Task: estimate the HSE06 result for the (010) face of Ca2Ni in Pnma (3.9-Å-thick slab).
Answer: work function 2.91 eV

Task: estimate the r2SCAN result for the (010) surface of Ru3CoNi2 in Cm (6.5 Å film) (remark: doubtful).
Answer: work function 4.47 eV